DFT results

At the HSEsol level, NaCuSn2Te2Se (P6_3mc) shows a net moment per formula unit of 0.00 μB. At the r2SCAN meta-GGA level, Ba2ZnF6 (I4/mmm) shows a net moment per formula unit of 0.00 μB.